Within r²SCAN+rVV10 with HSE06 band edges, the tetragonal BaAu$_2$O$_4$(110)/cubic CsCl(110) heterojunction is found to have a valence band offset (film relative to the substrate) of 1.31 eV and a conduction band offset (film relative to the substrate) of -2.28 eV.
K4In2Si8O21 (space group P21/c) was studied in r2SCAN, where its V$_{zz}$(In) equals 11.1 ×10²¹ V/m², its In-site field-gradient asymmetry parameter equals 0.11, its In NQCC (absolute value) equals 208 MHz and its highest ν$_{NQR}$(In) equals 34.6 MHz.
Within r²SCAN+rVV10, a film of hexagonal Pd$_2$Si(11$\bar{2}$1) on hexagonal Ru(0001) is found to have a work per unit area to separate the interface into two free surfaces of 4.12 J/m², a shortest nearest-neighbor distance across the interface of 2.38 Å and a contact potential difference V$_{CPD}$ of -0.0481 eV.
tetragonal B4 Er1 Ni1 (space group I4/mmm) was studied in r2SCAN, where its ρλ along the worst axis equals 22.9 ×10⁻¹⁶ Ω m².
Fm-3m NaBr(100) on P42/mnm SnO2(100), fit 2 was studied in r²SCAN+rVV10, where its work per unit area to separate the interface into two free surfaces equals 0.315 J/m², its shortest nearest-neighbor distance across the interface equals 2.35 Å and its interface dipole barrier equals -0.971 eV.
La2Ir2Si2C (space group C2/m) was studied in r2SCAN, where its per-atom electron population of the occupied La(5d) states equals 2.2, its barycentre of the filled part of the La 5d band referenced to the Fermi energy equals -2.90 eV, its per-atom electron population of the occupied La(4f) states equals 0.2, its barycentre of the filled part of the La 4f band referenced to the Fermi energy equals -1.94 eV, its per-atom electron population of the occupied Ir(5d) states equals 7.7 and its barycentre of the filled part of the Ir 5d band referenced to the Fermi energy equals -4.09 eV.
rhombohedral Ba2 Cu1 Ir1 (space group R3m) was studied in optPBE-vdW, where its formation energy from the elements equals -0.24 eV atom⁻¹.
LiNbWO6 (space group P1) was studied in r²SCANh, where its high-frequency dielectric constant ε$_∞$ equals 3.86, its lowest optical phonon frequency at Γ equals 148 cm^-1 and its maximum phonon frequency ω$_{max}$ at Γ (with NAC) equals 904 cm^-1.